Computed values

Q: What does r2SCAN+U shifted to the HSE06 gap give for AcCoAsO6 (C2)?
A: The static refractive index n(0) is 2.16, the ion-clamped dielectric constant is 4.69, the refractive index at 589 nm is 2.28, the long-wavelength refractive-index anisotropy is 0.136, the birefringence at a wavelength of 589 nm is 0.184 and the V-number is 12.

Task: estimate the r2SCAN result for URh6Si4 (P-6m2).
Answer: density of states at the Fermi energy including spin-orbit interaction 0.37 per eV per atom

Task: estimate the r2SCAN result for Li2GeS3 (Cmc2_1).
Answer: average electron effective mass 0.83 mₑ

Task: estimate the r2SCAN result for Ti5C4H (I4/m).
Answer: bulk elastic modulus 218 GPa

Task: estimate the r2SCAN result for Ag3Hf3S8 (R-3m).
Answer: reflectivity at 450 nm 34 %, reflectivity at 550 nm 28 %, reflectivity at 633 nm 26 % and reflectivity at 650 nm 26 %

Task: estimate the r2SCAN+D3(BJ)-ATM result for MgCd2S3 (P-3m1).
Answer: ε(0) 21.7

Q: What does r2SCAN+D4 give for RbMgTlF4 (I4mm) (+1.2% biaxial strain in the (001) plane)?
A: The E_strain is 1.495 meV per atom and the average in-plane normal stress (+ tensile, − compressive) is 1.204 GPa.

Q: What does r2SCAN with spin–orbit coupling give for mobile electrons in La2MgZnS5 (Cmc2_1)?
A: The Seebeck coefficient at 300 K and a carrier concentration of 1e+18 cm⁻³ is -462 μV/K, the Seebeck coefficient at 300 K and a carrier concentration of 1e+19 cm⁻³ is -267 μV/K, the Seebeck coefficient at 300 K and a carrier concentration of 1e+20 cm⁻³ is -100 μV/K and the Seebeck coefficient at 300 K and a carrier concentration of 1e+21 cm⁻³ is -19 μV/K.

Task: estimate the r2SCAN+rVV10 shifted to the HSE06 gap result for TlBeSbCl6 (P3).
Answer: refractive index for 589 nm light polarised normal to the c axis 1.98 and refractive index n in the crystallographic c direction at λ = 589 nm 1.89

Q: What does r2SCAN give for YMg6Ag2 (P4/mmm)?
A: The C_abs/V of a small sphere in water (400–700 nm) is 10 μm²/μm³ and the C_abs/V of a small sphere in water (700–1350 nm) is 3.1 μm²/μm³.

Task: estimate the PBEsol+U result for MgRhAsO6 (P-31c).
Answer: highest polar longitudinal optical phonon frequency 669 cm-1

Q: What does MACE-MPA-0 (machine-learned potential) give for BaSn2Te3 (P-3m1)?
A: The bulk elastic modulus is 34 GPa.